DFT results

- CuInGe2As4 [I-4]: DFT (r2SCAN) volume of the unit cell (Z = 2) 375.7 Å³, volume per atom 23.48 Å³
- lillianite (Pb<sub>3</sub>Bi<sub>2</sub>S<sub>6</sub>): r2SCANh (remark: it relaxed far from the starting structure) volume of the unit cell (44 atoms) 1153 Å³
- InGaSb2 [Pmc21]: DFT-PBEsol volume of the unit cell (8 atoms) 251.9 Å³
- stannite-type Cu<sub>2</sub>FeSnSe<sub>4</sub>: PET-OMat-S (machine-learned potential) (remark: not the ground state) volume of the unit cell 376.3 Å³, number of formula units Z 2
- Ca<sub>8</sub>Bi<sub>3</sub>AsO<sub>2</sub> [Amm2]: SevenNet-l3i5+D3(BJ) (machine-learned potential) volume of the unit cell 705.3 Å³, number of atoms in the cell 28
- Rh7Ga [Fm-3m]: DFT (r2SCAN) volume of the unit cell (Z = 4) 438.7 Å³, volume per atom 13.71 Å³
- Y<sub>6</sub>IrO<sub>12</sub> [R-3]: DFT (r2SCAN) volume of the unit cell (hexagonal axes, Z = 3) 768.4 Å³
- LaY<sub>4</sub>GaSe<sub>4</sub> [Cm]: DFT-PBEsol volume of the unit cell 487.7 Å³, number of formula units Z 2
- CsC<sub>2</sub>N<sub>3</sub> [P-62m]: r2SCAN+rVV10 volume of the unit cell (18 atoms) 285.3 Å³
- Sr<sub>3</sub>Ti<sub>2</sub>HfO<sub>9</sub> [P-3m1]: r2SCAN+D3(BJ)-ATM volume of the unit cell (15 atoms) 187.5 Å³
- BaYFeNiO<sub>5</sub> [P4mm]: PET-OMat-S (machine-learned potential) volume of the unit cell (Z = 1) 118.7 Å³
- monoclinic CsH<sub>2</sub>PO<sub>4</sub> [P2<sub>1</sub>/m]: PET-MAD-S 1.6 (machine-learned potential) volume of the unit cell (Z = 2) 232.4 Å³
- TiTaNb2N4 [P4/mmm]: DFT-PBEsol volume of the unit cell (Z = 1) 81.70 Å³, volume per atom 10.21 Å³
- U<sub>4</sub>As<sub>3</sub>S<sub>5</sub> [P-42m]: DFT (r2SCAN) volume of the unit cell (12 atoms) 255.1 Å³
- TaNb3O8 [Cmmm]: DFT-PBE volume of the unit cell 286.6 Å³, number of atoms in the cell 24, volume per atom 11.94 Å³
- LiReCl<sub>6</sub> [C2/m]: DFT (LDA) volume of the unit cell 328.3 Å³, number of formula units Z 2
- Bi<sub>2</sub>RuAlO<sub>6</sub> [C2/m]: DFT-PBEsol volume of the unit cell (20 atoms) 233.1 Å³
- CaBePH [P3m1]: r2SCAN+rVV10 volume of the unit cell 53.68 Å³, number of atoms in the cell 4
- K<sub>3</sub>Ba<sub>6</sub>Bi<sub>2</sub>SbO<sub>3</sub> [C2/m]: DFT (r2SCAN) volume of the unit cell (Z = 2) 936.7 Å³, volume per atom 31.22 Å³
- Ga2TeSeS [#9]: r2SCAN+rVV10 volume of the unit cell 516.2 Å³, number of formula units Z 4
- LiTa3Ru4 [I4/mmm]: DFT (r2SCAN) volume of the unit cell (16 atoms) 238.9 Å³
- Ga5NAs4 [Imm2]: GFN1-xTB (tight binding) volume of the unit cell (Z = 2) 426.5 Å³, volume per atom 21.32 Å³
- CaSnPb<sub>2</sub> [P4/mmm]: DFT-PBEsol volume of the unit cell (4 atoms) 111.2 Å³
- RhNiPt<sub>3</sub> [Cm]: DFT (r2SCAN) volume of the unit cell (10 atoms) 142.8 Å³, volume per atom 14.28 Å³